Simulation summary

formula & space group & method & width of the photon-energy range with hyperbolic dispersion [eV] & mean interband ε″ (800–2500 nm) \\
\hline
NiCa & Cmcm & r2SCAN meta-GGA & 0.00 & 21 \\
Ca8Au2Bi & C2/m & r2SCAN meta-GGA & 0.00 & 31 \\
GaAuBa$_2$ & P2$_1$/m & r2SCAN meta-GGA & 0.00 & 28 \\
Ni2Te3Se & C2/m & r²SCAN+rVV10 & 0.00 & 43 \\
Sn$_3$Pd$_4$ & I4/mmm & r2SCAN meta-GGA & 0.00 & 41 \\
Ag$_2$Mg$_9$Ba$_3$ & Immm & r2SCAN meta-GGA & 0.00 & 45 \\
GaPt$_2$Sb & P$\bar{6}$m2 & r2SCAN meta-GGA & 0.00 & 18 \\
Zn$_4$CuMg & Pmma & r2SCAN meta-GGA & 0.00 & 46 \\
Pt$_3$TaCa$_2$Si$_4$ & P$\bar{4}$m2 & r2SCAN meta-GGA & 0.00 & 29 \\
HfZn3 & P63/mmc & r2SCAN meta-GGA & 0.00 & 31 \\
InAg$_2$Mg$_8$ & C2/m & r2SCAN meta-GGA & 0.00 & 62 \\
Ca2Rh5Si4 & Fmmm & r2SCAN meta-GGA & 0.00 & 24 \\
Sc3RhCu & Cmcm & r2SCAN meta-GGA & 0.00 & 38 \\
Ca2Ni3Rh & R-3m & r2SCAN meta-GGA & 0.00 & 48 \\
Cu$_3$Si & Cmmm & r2SCAN meta-GGA & 0.00 & 27 \\
CuPt$_6$Ba$_2$Si & R$\bar{3}$m & r2SCAN meta-GGA & 0.00 & 32 \\